NaBa2O6I [Fm-3m]; DFT (PBEsol); unit-cell volume (Z = 4) 573.1 Å³
Zr₆CuAs₂ [P6̄2m]; r2SCAN meta-GGA; unit cell volume 177.8 Å³; number of formula units Z 1
La₂TaAsO₈ [Cm]; MACE-MPA-0 (machine-learned potential); conventional cell volume 317.0 Å³; number of atoms in the cell 24
ordered Y₂Fe₂In₀.₅Ga₀.₅ [C2/m]; PET-OMat-S (machine-learned potential); unit cell volume (20 atoms) 406.1 Å³
Ba₃Pd₂ [Pnnm]; r2SCAN meta-GGA; conventional cell volume 737.2 Å³; number of formula units Z 4; volume per atom 36.86 Å³
BaMgZn₂In₂ [P3̄m1]; r2SCAN meta-GGA; volume of the conventional unit cell (6 atoms) 152.1 Å³
tetragonal palladium monoxide [P4₂/mmc]; revPBE; volume of the conventional unit cell 53.37 Å³; number of formula units Z 2
In₂SeS [Pm]; PBE+D3(BJ); volume of the unit cell 222.2 Å³; number of formula units Z 2; volume per atom 27.77 Å³
Sc₅Ru₄Ga [P4/mmm]; PET-OMat-S (machine-learned potential); volume of the unit cell (10 atoms) 170.9 Å³
Sn₄Pb [I4/m]; MS-PBEl; volume of the conventional unit cell (10 atoms) 276.6 Å³
NbWSe₄ [P6̄m2]; optB88-vdW; unit cell volume 133.7 Å³; number of atoms in the cell 6; volume per atom 22.29 Å³
HfNi₆Al [P6̄m2]; DFT (PBEsol); volume of the conventional unit cell (Z = 1) 94.03 Å³